Formula & Space group & Functional & Result \\
\hline
monoclinic Cr2ZrTe4 & C2/m, monoclinic & r²SCAN+rVV10 & unit-cell volume 368.1 Å³; number of atoms in the cell 14; volume per atom 26.29 Å³ \\
cubic V3Fe & Pm-3n, cubic & DFT-HSE06 & unit-cell volume (8 atoms) 96.13 Å³; volume per atom 12.02 Å³ \\
β-ThCl4 & - & r²SCAN+D3(BJ)-ATM & unit-cell volume (Z = 4) 544.8 Å³ \\
orthorhombic VRh & Cmmm, orthorhombic & PET-OMAD-S (machine-learned potential) & unit-cell volume (Z = 4) 105.0 Å³ \\
Lu4AuCu2Ga & R-3m & r²SCAN+SOC & unit-cell volume (hexagonal axes, 24 atoms) 483.0 Å³; volume per atom 20.13 Å³ \\
rhombohedral RbHoSe2 & R-3m, rhombohedral & DFT-PBE & unit-cell volume (hexagonal axes, 12 atoms) 369.8 Å³ \\
MgLa2 & P4/mmm & r²SCAN+D3(BJ) & unit-cell volume (Z = 2) 195.6 Å³; volume per atom 32.60 Å³ \\
orthorhombic Sr6Ag5 & Immm, orthorhombic & DFT-r2SCAN & unit-cell volume (22 atoms) 712.1 Å³ \\
orthorhombic AlBN2 & Cmm2, orthorhombic & vdW-DF & unit-cell volume 98.98 Å³; number of formula units Z 2; volume per atom 12.37 Å³ \\
cubic BaAsO3 & Fm-3m, cubic & DFT-r2SCAN & unit-cell volume 523.2 Å³; number of atoms in the cell 40; volume per atom 13.08 Å³ \\
rhombohedral InCrNbO7 & R-3, rhombohedral & r²SCAN+rVV10 & unit-cell volume (hexagonal axes, 60 atoms) 800.4 Å³; volume per atom 13.34 Å³ \\
W2AuPd3 & Pmm2 & HISS & unit-cell volume (6 atoms) 89.86 Å³ \\